[r2SCAN+rVV10] YPI (C2/m): magnetic moment per formula unit = 0.00 μB
[r2SCAN+rVV10] SrLa2PuAs4 (P2/m): magnetic moment per formula unit = 0.00 μB
[r²SCAN] Pr2PdSi3 (No. 191) (remark: 4f moments left out): magnetic moment per formula unit = 0.00 μB
[r²SCAN] LaCo2SiP (I4mm): magnetic moment per formula unit = 1.58 μB
[GGA-PBEsol] CoCu (No. 187): magnetic moment per formula unit = 1.57 μB
[r2SCAN+rVV10] Re(NH3)2O(OH)2·2H2O (C2/m) (remark: the magnetic order is undecided): magnetic moment per formula unit = 0.29 μB
[r2SCANh] CuSiO3·H2O (R-3) (remark: in its own antiferromagnetic order): magnetic moment per formula unit = 0.00 μB
[r²SCAN] HfMnGe2 (No. 55): magnetic moment per formula unit = 0.00 μB
[vdW-DF-cx] Nb3MoS8 (No. 187): magnetic moment per formula unit = 0.00 μB
[r2SCAN+rVV10] NaHSO4·H2O (Cc): magnetic moment per formula unit = 0.00 μB
[r²SCAN] HfPdAu (No. 129): magnetic moment per formula unit = 0.00 μB
[GGA-PBEsol] FeNi2Ga (No. 123): magnetic moment per formula unit = 3.04 μB
[r2SCAN+rVV10] Sc5Sb4S (No. 166): magnetic moment per formula unit = 0.00 μB
[HSE] Ag4Bi2O5 (Pnna): magnetic moment per formula unit = 0.00 μB
[r2SCAN+rVV10] Sc2Ge2Te5 (Cm): magnetic moment per formula unit = 0.00 μB
[r²SCAN] AgSnMnTe3 (No. 11): magnetic moment per formula unit = 4.02 μB